Calculated properties

With PBEsol, we obtain for CoAl₃ [P6₃/mmc] a unit cell volume of 110.0 Å³, a number of formula units Z of 2 and a volume per atom of 13.75 Å³.
Calculations on SeBrCl₃ [I-43m] with r²SCAN+D4 yield a unit cell volume (40 atoms) of 1192 Å³.
With PET-OMAD-S (machine-learned potential), we obtain for ellisite (Tl3AsS3) [R3m] a unit cell volume (hexagonal axes, 21 atoms) of 536.3 Å³ and a volume per atom of 25.54 Å³.
Calculations on α-quartz germania with rigid-ion Morse (force field) yield a unit cell volume (9 atoms) of 149.6 Å³.
Calculations on BeAg₂GeS₄ [I-42m] with PET-MAD-S 1.6 (machine-learned potential) yield a unit cell volume (16 atoms) of 316.1 Å³ and a volume per atom of 19.76 Å³.
With EAM (force field), we obtain for CuAg [Pmma] a unit cell volume of 59.62 Å³ and a number of atoms in the cell of 4.
With PET-MAD-S 1.6+D3(BJ) (machine-learned potential), we obtain for ZnSnCl₆ [R-3] a unit cell volume (hexagonal axes, 24 atoms) of 537.0 Å³.
Calculations on MgTe [Fm-3m] with r2SCAN yield a unit cell volume (Z = 4) of 210.0 Å³ and a volume per atom of 26.25 Å³.
Calculations on In₂AlGa₃N₆ [Pm] with r2SCAN yield a unit cell volume (12 atoms) of 150.1 Å³.
Calculations on MgSc₃N [Pm-3m] with PBEsol yield a unit cell volume of 89.57 Å³ and a number of atoms in the cell of 5.
Calculations on TiOsP [P-62m] with r2SCAN yield a unit cell volume of 124.5 Å³ and a number of atoms in the cell of 9.
Calculations on Ni2B [I4/mcm] with r²SCAN+D4 yield a unit cell volume (12 atoms) of 101.3 Å³ and a volume per atom of 8.440 Å³.
Calculations on KRbAl₂S₄ [Pm] with HSE06 yield a unit cell volume of 251.5 Å³ and a number of formula units Z of 1.
With PBEsol, we obtain for Cr₃Fe₃Ge₂ [Amm2] a unit cell volume (Z = 2) of 185.8 Å³.
Calculations on VGaSi₂ [C2] with r2SCAN yield a unit cell volume of 461.1 Å³ and a number of atoms in the cell of 32.
With HSE06+D3, we obtain for Cu7Ga11S20 [P222] a unit cell volume of 724.7 Å³ and a number of atoms in the cell of 38.